## TaS4 [C2/c]
r2SCAN+rVV10 results
remark: without LO-TO splitting
highest optical phonon frequency at Γ: 525 cm^-1

## lead dibromide [P42/mnm]
DFT-PBEsol results
remark: without LO-TO splitting
highest optical phonon frequency at Γ: 149 cm^-1

## CsTlGeCl5Br [Imm2]
DFT-r2SCAN results
remark: without LO-TO splitting
highest optical phonon frequency at Γ: 300 cm^-1

## ScMoO4 [Pbcn]
r2SCAN+U results
remark: without LO-TO splitting
highest optical phonon frequency at Γ: 770 cm^-1

## alpha-arsenic, (0001) in-plane biaxial strain of -1.2%
PBEsol+D3(BJ) results
remark: doubtful: it relaxed to a cell whose proportions differ from the given one's by over 8%; without LO-TO splitting
highest optical phonon frequency at Γ: 229 cm^-1
experimental value: unstrained As (A7, R-3m): highest zone-centre phonon = 257 cm⁻¹ (A1g mode, approximate, Raman spectroscopy)

## γ-GaSe [R3m]
r2SCAN+rVV10 results
remark: without LO-TO splitting
highest optical phonon frequency at Γ: 310 cm^-1
experimental value: highest zone-centre phonon = 307.4 cm⁻¹ (γ, single crystal, 298 K, A1 mode, Raman scattering)